DFT results

- tetragonal Zr2MnPt9 in P4/mmm: BEEF-vdW (remark: another spin order may be lower) magnetic moment 4.52 μB per formula unit